Nb3Hf2C2N3 in Imm2 by DFT-r2SCAN → conventional cell volume (Z = 2) 226.4 Å³
TaSiCSn in R3m by AM05 → conventional cell volume (hexagonal axes, 12 atoms) 202.6 Å³
Hf4Ir4BiSb3 in P-43m by r2SCANh → conventional cell volume 250.4 Å³, number of atoms in the cell 12
MnCo3Pt2Ni2 in P-4m2 by DFT-PBEsol → conventional cell volume (Z = 1) 95.58 Å³
AgNaCl2 in R-3m by DFT-PBE → conventional cell volume (hexagonal axes) 271.0 Å³, number of atoms in the cell 12
AuPd2 in I4/mmm by DFT-PBEsol → conventional cell volume (Z = 2) 91.97 Å³
InTi3N3 in P4/nmm by DFT-r2SCAN → conventional cell volume 169.1 Å³, number of formula units Z 2
SiC3 in P-4m2 by PET-MAD-S 1.6+D3(BJ) (machine-learned potential) → conventional cell volume (4 atoms) 31.57 Å³, volume per atom 7.893 Å³
BaAg2Ga in R-3m by DFT-r2SCAN → conventional cell volume (hexagonal axes, 12 atoms) 318.7 Å³
ReN2 in C2/m by DFT-r2SCAN → conventional cell volume 108.6 Å³, number of formula units Z 4, volume per atom 9.050 Å³
NaAsS2 in P21 by DFT-r2SCAN → conventional cell volume 189.7 Å³, number of formula units Z 2
copper(II) oxide (CuO) in P3m1 by PET-MAD-S 1.6 (machine-learned potential) → conventional cell volume 111.8 Å³, number of formula units Z 5